First-principles data

[r2SCAN+U] Cs5F11Mn2Tl2 (#38): cell volume V (40 atoms) = 865.6 Å³
[PET-OMat-S (machine-learned potential)] Al3Ga2In3N5P3 (#8): cell volume V (32 atoms) = 516.7 Å³
[r²SCAN] FrI2K (#166): cell volume V (hexagonal axes, Z = 3) = 635.2 Å³
[PET-OMat-S (machine-learned potential)] TiAl3-type Pt3V: cell volume V = 119.5 Å³, number of atoms in the cell = 8
[SevenNet-0+D3(BJ) (machine-learned potential)] stannic oxide (#180): cell volume V = 206.7 Å³, number of formula units Z = 3
[PBE] bismuth oxytelluride (#139): cell volume V (Z = 2) = 211.9 Å³
[r²SCAN] Lu3O6Sc (#12): cell volume V = 291.4 Å³, number of atoms in the cell = 20
[r²SCAN] K (Im-3m): cell volume V (2 atoms) = 152.2 Å³, volume per atom = 76.08 Å³
[HSE06] Al2Nb3 (#127): cell volume V = 169.1 Å³, number of formula units Z = 2, volume per atom = 16.91 Å³
[PBEsol] F2HfTe (#123): cell volume V = 92.11 Å³, number of atoms in the cell = 4, volume per atom = 23.03 Å³
[optPBE-vdW] C4Cr2HfSi (#156): cell volume V (Z = 1) = 94.31 Å³
[PBE] BiNaO2 (#166): cell volume V (hexagonal axes, Z = 3) = 187.1 Å³, volume per atom = 15.59 Å³
[r²SCAN] silver hexafluoroaluminate (#12): cell volume V = 257.4 Å³, number of formula units Z = 2
[optB88-vdW] AgAuNa2Te2 (#187): cell volume V = 164.6 Å³, number of atoms in the cell = 6
[PBE] Li2PdAl (F-43m): cell volume V (16 atoms) = 228.6 Å³
[SevenNet-0 (machine-learned potential)] HgSc2Se2Te2 (#5): cell volume V (14 atoms) = 477.8 Å³
[r2SCAN+rVV10] tetragonal dimagnesium cobalt pentahydride: cell volume V = 126.4 Å³, number of atoms in the cell = 16, volume per atom = 7.900 Å³
[MACE-MPA-0 (machine-learned potential)] Al2MgO6Zr (#44): cell volume V (20 atoms) = 196.9 Å³
[r²SCAN] CGaNbTi (#6): cell volume V = 112.0 Å³, number of formula units Z = 2
[LDA] TaMnIrAl (F-43m): cell volume V = 217.1 Å³, number of atoms in the cell = 16
[r2SCAN+D3(BJ)] SSe7Ti4 (#156): cell volume V = 260.5 Å³, number of formula units Z = 1
[PET-OMat-S (machine-learned potential)] C2GaHf4In (#12): cell volume V (32 atoms) = 548.9 Å³, volume per atom = 17.15 Å³
[PET-OMAD-S (machine-learned potential)] SbAl3PAs3 (Pm): cell volume V = 183.4 Å³, number of formula units Z = 1
[vdW-DF3-opt2] Cu2HfMg (#123): cell volume V (4 atoms) = 63.98 Å³
[r²SCAN] C3Sn2Ta4 (#164): cell volume V (Z = 1) = 143.1 Å³
[r2SCAN+rVV10] C6H12O (#7): cell volume V (76 atoms) = 564.7 Å³, volume per atom = 7.430 Å³
[r²SCAN] BaO6TiY2 (#63): cell volume V (Z = 4) = 556.4 Å³
[r2SCAN+rVV10] Ag2GeHgS3Te (#1): cell volume V = 194.6 Å³, number of formula units Z = 1
[r2SCAN+rVV10] AlTi4Zn3 (#47): cell volume V = 123.4 Å³, number of formula units Z = 1
[r²SCAN] C2NiU2 (#139): cell volume V (10 atoms) = 145.8 Å³
[r²SCAN] Mg2RuPt9 (P4/mmm): cell volume V = 181.7 Å³, number of formula units Z = 1
[PBEsol] AsGaInSb (#11): cell volume V (8 atoms) = 189.6 Å³, volume per atom = 23.70 Å³